Computed values

Compound	Space group	Theory	Result
trigonal Hg2Ga2Se3Te	No. 156	PBE+D3(BJ)	cell volume 207.2 Å³; number of formula units Z 1; volume per atom 25.90 Å³
rhombohedral Ga5P4As	No. 160	DFT-PBE	cell volume (hexagonal axes) 641.8 Å³; number of formula units Z 3
tetragonal YCo2Si2	No. 139	DFT-r2SCAN	cell volume 144.2 Å³; number of formula units Z 2
rhombohedral Ho5TeS4	No. 166	DFT-r2SCAN	cell volume (hexagonal axes) 658.8 Å³; number of formula units Z 3
tetragonal sodium ferrite (NaFeO2)	No. 122	DFT-r2SCAN	cell volume 212.8 Å³; number of formula units Z 4
orthorhombic SrSn3Te3Se	No. 38	MS-PBEl	cell volume (Z = 2) 521.8 Å³; volume per atom 32.61 Å³
monoclinic Ta2MnFe7Cd2	No. 6	DFT-PBEsol	cell volume (Z = 1) 153.6 Å³
MgZnTe2	Pmc21	PET-MAD-S 1.6 (machine-learned potential)	cell volume (8 atoms) 248.4 Å³
KRbPt2F12	R-3m	DFT-r2SCAN	cell volume (hexagonal axes) 735.2 Å³; number of formula units Z 3
tetragonal Nb6Mn4AgPd	No. 139	optB86b-vdW	cell volume (24 atoms) 365.3 Å³
triclinic ZnPbSn2P3Sb	No. 1	DFT-r2SCAN	cell volume 219.6 Å³; number of formula units Z 1
rhombohedral RbAgB2Cl8	No. 148	r2SCAN+rVV10	cell volume (hexagonal axes, Z = 3) 824.0 Å³; volume per atom 22.89 Å³
tetragonal Nb9Pt4Ge	No. 140	DFT-r2SCAN	cell volume 949.2 Å³; number of atoms in the cell 56
tetragonal CsBi4F13	No. 82	DFT-r2SCAN	cell volume (36 atoms) 566.3 Å³
hexagonal SrBeSi	No. 194	r2SCAN+rVV10	cell volume (Z = 2) 128.8 Å³
rhombohedral In2NSb	No. 160	DFT (LDA)	cell volume (hexagonal axes) 280.8 Å³; number of atoms in the cell 12
Ti3Cu	P4/mmm	DFT-r2SCAN	cell volume 62.75 Å³; number of atoms in the cell 4
tetragonal ScKTe2	No. 113	MS-B86bl	cell volume (Z = 2) 295.5 Å³
tetragonal YAgTe2	No. 113	r2SCAN+rVV10	cell volume (8 atoms) 235.0 Å³
monoclinic La4GeSb2Se	No. 10	r2SCAN+rVV10	cell volume (Z = 1) 257.0 Å³
cubic CrTi3N4	No. 221	DFT-PBE	cell volume (Z = 1) 75.12 Å³
monoclinic SrSn3S4	No. 6	DFT-HSE06	cell volume 203.4 Å³; number of atoms in the cell 8
tetragonal lanthanum oxychloride	-	DFT-r2SCAN	cell volume 117.7 Å³; number of atoms in the cell 6
rhombohedral AgFe(CO3)2	No. 148	r2SCANh	cell volume (hexagonal axes, 30 atoms) 323.7 Å³; volume per atom 10.79 Å³
HfFe5	F-43m	PET-OMat-S (machine-learned potential)	cell volume 309.8 Å³; number of atoms in the cell 24
HoBr3	C2/m	r2SCAN+rVV10	cell volume 541.3 Å³; number of formula units Z 4
orthorhombic YPd	No. 63	r2SCAN+SOC	cell volume (Z = 4) 178.7 Å³
orthorhombic Ba2SbTeSe5	No. 36	r2SCAN+rVV10	cell volume (Z = 4) 1125 Å³; volume per atom 31.26 Å³
Zr3Si5	P-62m	LAK	cell volume (Z = 1) 135.7 Å³
TiTa2CN2	P63/mmc	DFT-r2SCAN	cell volume (12 atoms) 125.5 Å³
trigonal MoWS2Se2	No. 156	r2SCAN+D3(BJ)	cell volume (12 atoms) 230.0 Å³; volume per atom 19.17 Å³
rhombohedral Sc3GaSe3S3	No. 146	DFT-r2SCAN	cell volume (hexagonal axes, Z = 3) 662.4 Å³; volume per atom 22.08 Å³